Simulation summary

Ca₁₂Al₁₄O₃₃ in I4̄, tetragonal was studied in r2SCAN, where its cell volume equals 1715 Å³ and its number of atoms in the cell equals 118.

Within r²SCAN+rVV10, K₃Y₃HfSe₈ in R3̄m, rhombohedral is found to have a conventional cell volume (hexagonal axes) of 1330 Å³, a number of formula units Z of 3 and a volume per atom of 29.56 Å³.

RuCoNiSi6 in P3m1 was studied in MACE-MPA-0 (machine-learned potential), where its volume of the unit cell equals 124.3 Å³ and its number of formula units Z equals 1.

Within r²SCAN+rVV10, Cs2Ce2PuS6 in C2/m is found to have a unit-cell volume (22 atoms) of 722.9 Å³.

K2MoCl6 in Fm-3m was studied in MACE-MPA-0 (machine-learned potential), where its unit cell volume equals 1050 Å³ and its number of atoms in the cell equals 36.

Sc₃O₅ in Pc, monoclinic was studied in r2SCAN, where its unit cell volume (Z = 8) equals 743.7 Å³.

cubic perovskite BaSiO₃ was studied in rigid-ion Morse (force field), where its unit cell volume equals 56.71 Å³, its number of atoms in the cell equals 5 and its volume per atom equals 11.34 Å³.

Co5IrAl6 in Cmmm was studied in r2SCAN, where its unit cell volume (Z = 2) equals 283.2 Å³.

Si₃As₄ in I4̄3d, cubic was studied in LAK, where its cell volume V (Z = 4) equals 625.5 Å³.

Within r2SCAN, Sr4CaZn in P4/mmm is found to have a unit cell volume of 266.7 Å³ and a number of atoms in the cell of 6.

L12 Ni₃Si was studied in HSE06, where its unit-cell volume (Z = 1) equals 41.47 Å³.

Within r2SCAN, Cu₃GeTe₄ in I4̄2m, tetragonal is found to have a volume of the conventional unit cell (16 atoms) of 418.7 Å³.

Zr₂Au₃In₃ in P4̄m2, tetragonal was studied in PBE, where its cell volume V (8 atoms) equals 164.2 Å³.

LaRu4P12 in Im-3 was studied in LDA, where its unit cell volume (34 atoms) equals 510.0 Å³.

Cu₂InGaO₄ in P3̄m1, trigonal was studied in PBEsol+U, where its unit cell volume equals 100.2 Å³, its number of formula units Z equals 1 and its volume per atom equals 12.52 Å³.

W₃Rh₅ in Amm2, orthorhombic was studied in HSE06, where its cell volume V (Z = 2) equals 226.4 Å³ and its volume per atom equals 14.15 Å³.

Within PET-MAD-S 1.6 (machine-learned potential), GaAl₂As₃ in P3m1, trigonal is found to have a volume of the unit cell of 137.3 Å³ and a number of atoms in the cell of 6.

Ca₂NH in Fd3̄m, cubic was studied in PBEsol, where its cell volume (Z = 16) equals 993.5 Å³ and its volume per atom equals 15.52 Å³.

L12 PdCu₃ in Pm3̄m, cubic was studied in r2SCAN, where its volume of the unit cell (4 atoms) equals 49.56 Å³.

Within r2SCAN, La5YSnSiC2 in Immm is found to have a unit cell volume (Z = 2) of 539.5 Å³.

Within r2SCAN, Na₂InGaSe₄ in I4̄2m, tetragonal is found to have a unit cell volume of 457.0 Å³ and a number of formula units Z of 2.

BaLaBiCl₈ in C2, monoclinic was studied in MACE-MPA-0 (machine-learned potential), where its volume of the conventional unit cell (Z = 2) equals 596.2 Å³.

Within r2SCAN, WReC2 in Imm2 is found to have a unit cell volume of 81.36 Å³ and a number of atoms in the cell of 8.

SbCl5·H2O in P1 was studied in optB86b-vdW, where its conventional cell volume (9 atoms) equals 204.4 Å³.